Computed values

crystal, symmetry, case, functional, Néel point from a spin-model fit to magnetic orders [K]
rhombohedral FeTc3O12, R-3c, transition: Néel, "r²SCAN fit to orders, Monte Carlo", 15